Computed values

crystal & symmetry & method & result \\
\hline
ScIrAs & P$\bar{6}$2m & r2SCAN & nearest neighbours (Ir–As) 2.50 Å; nearest neighbours (Sc–As) 2.75 Å \\
LaMgBi2 & P4/nmm & r²SCAN+rVV10 & nearest neighbours (Mg–Bi) 3.02 Å; nearest neighbours (Bi–Bi) 3.25 Å; nearest neighbours (La–Bi) 3.39 Å \\